First-principles data

SrAl2GaGe [Imm2, no. 44] was studied in HSE06 hybrid DFT, where its calculated energy gap equals 0.00 eV.